Ge3Si2C in I-4m2, at 5 GPa by GFN1-xTB (tight binding) → D(E) averaged from about 0.2 eV below to about 0.2 eV above E_F 0.054 states/eV per atom
Pt7Ni3 in C2/m, spins ferromagnetic by GGA-PBEsol → D(E) averaged from about 0.4 eV below to about 0.4 eV above E_F 1.493 states/eV per atom, spin polarization around the Fermi energy -26.01 %, largest local spin magnetic moment μ_spin 0.631 μB
Zn2TaN3 in Cmc2_1, zinc-on-nitrogen antisite, site 4a at 0 0.35 0.86 by r²SCAN with HSE06 band edges (remark: further charges may be stable) → unpaired-spin count for q = +3 0.00, unpaired-spin count for q = +2 1, unpaired-spin count for q = +1 0.00, unpaired-spin count for q = 0 1, unpaired-spin count for q = -1 0.00, unpaired-spin count for q = -2 1
Ra2ZnWO6 in Fm-3m by r²SCAN (remark: without LO-TO splitting) → highest-frequency Γ mode without LO–TO splitting 779 cm^-1